At the HSE06 with spin–orbit coupling level, Cu2ZnSnTeSe3 (space group #8) shows a me* (lightest direction) of 0.10 m₀, a maximum electron effective mass m*e,max over all directions of 0.11 m₀, an electron effective mass mn* (density of states) of 0.093 m₀, an effective density of states at the conduction band edge at 300 K of 7.1e+17 cm⁻³, an effective mass (holes) of 0.39 m₀ and an effective mass of holes mh along the lowest-mass direction of 0.20 m₀. At the HSE06 level, Cu3V4S8 (space group #8) shows a me* (lightest direction) of 1.9 m₀, an electron effective mass mn* (density of states) of 6.4 m₀ and an effective density of states at the conduction band edge at 300 K of 4e+20 cm⁻³.